When V4Co5Sb5 (space group I-4) is calculated with PBEsol, the unit cell volume (28 atoms) is 460.5 Å³.

When cubic cesium germanium bromide is calculated with LDA, the unit cell volume (Z = 1) is 155.1 Å³ and the volume per atom is 31.01 Å³.

We ran PBEsol on trigonal Ta₃NaCs₂O₉ (space group P-3m1) and found that its unit cell volume is 198.6 Å³ and its number of formula units Z is 1.

We ran optB86b-vdW on orthorhombic Th₂ONTe₂ (space group Immm) and found that its unit cell volume (24 atoms) is 556.3 Å³.

We ran r2SCAN+U on monoclinic CoYSr₂O₅ (space group Cc) and found that its unit cell volume is 1419 Å³, its number of formula units Z is 12 and its volume per atom is 13.14 Å³.

When tetragonal Ag₂LiSbSe₄ (space group I-4) is calculated with PET-MAD-S 1.6 (machine-learned potential), the unit cell volume is 426.0 Å³ and the number of formula units Z is 2.

When tetragonal Ru₄Ti₂GeSi (space group P4/mmm) is calculated with r2SCAN, the unit cell volume is 108.0 Å³ and the number of formula units Z is 1.

We ran MACE-MPA-0 (machine-learned potential) on Ru3Co2Ni (space group P3m1) and found that its unit cell volume is 75.93 Å³ and its number of formula units Z is 1.

We ran rev-vdW-DF2 on tetragonal NbTiCN (space group P4/mmm) and found that its unit cell volume (Z = 1) is 41.85 Å³.

We ran r2SCAN on tetragonal PdCo₂Fe₄Mn (space group P4₂/mmc) and found that its unit cell volume is 199.0 Å³ and its number of atoms in the cell is 16.

We ran MACE-MPA-0 (machine-learned potential) on Ir2Ni (space group Cmcm) and found that its unit cell volume (Z = 4) is 161.4 Å³ and its volume per atom is 13.45 Å³.

We ran PBEsol on orthorhombic RuCo₂Mn₃Ge₆ (space group Cmmm) and found that its unit cell volume is 347.1 Å³, its number of formula units Z is 2 and its volume per atom is 14.46 Å³.

We ran r2SCAN on orthorhombic ZnCd₂Mg₂Te₅ (space group Imm2) and found that its unit cell volume is 665.4 Å³ and its number of formula units Z is 2.

When monoclinic Cu₇Ni₃ (space group C2/m) is calculated with r2SCAN, the unit cell volume (20 atoms) is 222.2 Å³.

When Ca3Mg2Cu2As4 (space group P-3m1) is calculated with LDA+SOC, the unit cell volume (Z = 1) is 219.6 Å³.

When rhombohedral V₃CrNa₃Se₈ (space group R-3m) is calculated with r2SCAN, the unit cell volume (hexagonal axes) is 981.0 Å³, the number of atoms in the cell is 45 and the volume per atom is 21.80 Å³.